At the DFT-r2SCAN level, BiVO4 (Cmcm) shows a modulus of rigidity (G) of 28.4 GPa, a tensile modulus of 73.7 GPa, a Poisson's ratio ν of 0.30, a ρ$_{calc}$ of 5.59 g cm⁻³, a bulk modulus B of 50.5 GPa and an elastic anisotropy index Aᵁ of 1.7. Measurements on BiVO4 (C2/c) find a bulk modulus of 150 GPa. Measurements on BiVO4 (pucherite, Pbcn) find a density of 6.69 g/cm³.
According to r2SCAN+rVV10, AgGeAs (C2) has a modulus of rigidity (G) of 26 GPa and a tensile modulus of 68 GPa.
According to DFT-r2SCAN, SrMg2Hf2O7 (I4/mmm) has a modulus of rigidity (G) of 96.7 GPa, a tensile modulus of 242 GPa, a Poisson's ratio ν of 0.25, a ρ$_{calc}$ of 6.74 g cm⁻³, a bulk modulus B of 159 GPa and an elastic anisotropy index Aᵁ of 0.23.
According to DFT-r2SCAN, tetragonal Ru$_{4}$Sc$_{5}$Y (P4/mmm, #123) has a modulus of rigidity (G) of 44.8 GPa, a tensile modulus of 117 GPa, a Poisson's ratio ν of 0.31, a ρ$_{calc}$ of 6.35 g cm⁻³, a bulk modulus B of 101 GPa and an elastic anisotropy index Aᵁ of 0.83.
At the r2SCAN+rVV10 level, SrIn2As2 (P63/mmc) shows a modulus of rigidity (G) of 33 GPa and a tensile modulus of 82 GPa.
At the DFT-r2SCAN level, trigonal Al$_{3}$Ir$_{2}$ (P-3m1, #164) shows a modulus of rigidity (G) of 76.4 GPa, a tensile modulus of 202 GPa, a Poisson's ratio ν of 0.32, a ρ$_{calc}$ of 9.98 g cm⁻³, a bulk modulus B of 186 GPa and an elastic anisotropy index Aᵁ of 0.24.
At the DFT-PBEsol level, HfZr2Pd (Cmcm) shows a modulus of rigidity (G) of 35 GPa and a tensile modulus of 96 GPa.
According to DFT-r2SCAN, orthorhombic Al$_{4}$PtRuY$_{2}$ (Amm2, #38) has a modulus of rigidity (G) of 46.0 GPa, a tensile modulus of 119 GPa, a Poisson's ratio ν of 0.29, a ρ$_{calc}$ of 6.33 g cm⁻³, a bulk modulus B of 92.1 GPa and an elastic anisotropy index Aᵁ of 0.93.
At the DFT-r2SCAN level, monoclinic TlC$_{3}$ON$_{3}$ (C2/c, #15) shows a modulus of rigidity (G) of 7.2 GPa, a tensile modulus of 18.1 GPa, a Poisson's ratio ν of 0.26, a ρ$_{calc}$ of 3.88 g cm⁻³, a bulk modulus B of 12.5 GPa and an elastic anisotropy index Aᵁ of 0.64.
According to r2SCAN+rVV10, Nd(OH)3 (P63/m) has a modulus of rigidity (G) of 26 GPa and a tensile modulus of 70 GPa.
At the DFT-r2SCAN level, Ru5PtGa6 (Immm) shows a modulus of rigidity (G) of 103 GPa, a tensile modulus of 268 GPa, a Poisson's ratio ν of 0.30, a ρ$_{calc}$ of 11.4 g cm⁻³, a bulk modulus B of 223 GPa and an elastic anisotropy index Aᵁ of 0.00.
At the DFT-r2SCAN level, LuNiGa2 (Cmcm) shows a modulus of rigidity (G) of 65.2 GPa, a tensile modulus of 164 GPa, a Poisson's ratio ν of 0.26, a ρ$_{calc}$ of 9.55 g cm⁻³, a bulk modulus B of 110 GPa and an elastic anisotropy index Aᵁ of 0.63.